HSE06 run on 4H-SiC (P6_3mc), pair made of interstitial O and interstitial O (O_{i}–O_{i}) (remark: O_i–O_i(+2) can rearrange into a lower defect) finished: binding energy of the complex (O_{i}^{•} + O_{i}^{•} -> (O_{i}–O_{i})^{••}, positive means attraction) = 1.46 eV
HSE06 run on beta-Ga2O3 (C2/m), Li on Ga's site next to interstitial H (remark: the host may rearrange around Li_Ga–H_i(+2)) finished: binding energy of the complex (Fermi level at the host's own trapped hole's level, positive means attraction) = 0.42 eV
HSE06 run on monoclinic ZrO2 (P2_1/c), pair made of Al substituting for Zr and Y substituting for Zr (Al_{Zr}–Y_{Zr}) finished: binding energy of the complex (Al_{Zr}′ + Y_{Zr}′ -> (Al_{Zr}–Y_{Zr})′′, positive means attraction) = 0.09 eV
PBE0 run on orthorhombic HfO2 (Pca2_1), pair made of Mg substituting for Hf and Ta substituting for Hf (Mg_{Hf}–Ta_{Hf}) finished: binding energy of the complex (Mg_{Hf}′′ + Ta_{Hf}^{•} -> (Mg_{Hf}–Ta_{Hf})′, positive means attraction) = 0.50 eV, binding energy of the complex (Mg_{Hf}′′ + Ta_{Hf}^{×} -> (Mg_{Hf}–Ta_{Hf})′′, positive means attraction) = 0.16 eV